Simulation summary

Within MS2, CoNiPtRu (Pmmm) (remark: another spin order may be lower) is found to have a total spin moment of 4.51 μB per formula unit.
CHf2N4 (P-3m1) was studied in r2SCAN, where its total spin moment equals 0.00 μB per formula unit.
MnGaO3 (C2/m) was studied in HSE06, where its total spin moment equals 0.00 μB per formula unit.
AgAu31S16 (R-3m) was studied in B3LYP, where its total spin moment equals 0.00 μB per formula unit.
Within r2SCAN, In2NbO3 (P-1) is found to have a total spin moment of 0.00 μB per formula unit.
Ca2O7P2 (C2/m) was studied in r2SCAN, where its total spin moment equals 0.00 μB per formula unit.
Within r2SCAN+U, BiMnGeO5 (Pbam) is found to have a total spin moment of 0.00 μB per formula unit.
C4Ho3Ru (Immm) was studied in r2SCAN (remark: 4f moments left out), where its total spin moment equals 0.00 μB per formula unit.